{"formula": "cubic Cs8BeZr6Br20", "sg": "#225", "xc": "r2SCAN+rVV10", "unit cell volume [Å³]": 5011, "number of atoms in the cell": 140, "volume per atom [Å³]": 35.79}
{"formula": "tetragonal K3FeF6", "sg": "#87", "xc": "r2SCAN+U", "volume of the conventional unit cell (Z = 2) [Å³]": 328.8}
{"formula": "monoclinic VTi3Si3Ge", "sg": "#6", "xc": "GGA-PBEsol", "unit cell volume (Z = 1) [Å³]": 115.4}
{"formula": "hexagonal NbWS2Te2", "sg": "#187", "xc": "PBE+D3(BJ)", "cell volume [Å³]": 125.8, "number of atoms in the cell": 6}